Calculated properties

LiYAg2Sb2 in P-3m1 by r2SCAN meta-GGA → unit-cell volume 133.3 Å³, number of formula units Z 1
Zn4SSePoTe in No. 82 by DFT-LDA → volume of the unit cell 396.7 Å³, number of formula units Z 2
Na2Li4AcScP4 in No. 12 by HSE06 hybrid DFT → unit cell volume 438.0 Å³, number of atoms in the cell 24
Lu12Ta3TcO28 in C2 by r2SCAN meta-GGA → unit cell volume 1117 Å³, number of formula units Z 2
Ag5NiSn2 in R3m by r2SCAN meta-GGA → cell volume (hexagonal axes, 24 atoms) 426.7 Å³
Nb6C5N in No. 162 by DFT (PBEsol) → unit cell volume 130.4 Å³, number of atoms in the cell 12
NaCaLaH6 in No. 143 by PET-MAD-S 1.6 (machine-learned potential) → unit cell volume (9 atoms) 114.6 Å³
In2GaPSb2 in No. 119 by DFT (PBEsol) → unit cell volume 352.5 Å³, number of atoms in the cell 12
Zn2Hf(CN2)N2 in No. 164 by r2SCAN meta-GGA → cell volume V (Z = 1) 97.76 Å³
CaTe in P63/mmc by r2SCAN meta-GGA → conventional cell volume (4 atoms) 131.3 Å³
Bi2CuInO6 in No. 1 by r2SCAN+rVV10 → unit-cell volume 256.2 Å³, number of atoms in the cell 20
OsSb6O12 in No. 148 by rev-vdW-DF2 (remark: doubtful: two programs disagree under rev-vdW-DF2) → cell volume V (hexagonal axes) 844.3 Å³, number of atoms in the cell 57, volume per atom 14.81 Å³
PbLuAuSe3 in No. 63 by rev-vdW-DF2 → volume of the conventional unit cell 582.2 Å³, number of formula units Z 4, volume per atom 24.26 Å³
Ca2RhZn3 in No. 166 by rVV10 → unit-cell volume (hexagonal axes) 347.5 Å³, number of atoms in the cell 18
TaNi12In3 in No. 123 by r2SCAN meta-GGA → conventional cell volume 199.2 Å³, number of formula units Z 1, volume per atom 12.45 Å³
LaCu2SbAs in P4/nmm by r2SCAN meta-GGA → unit-cell volume (10 atoms) 202.7 Å³, volume per atom 20.27 Å³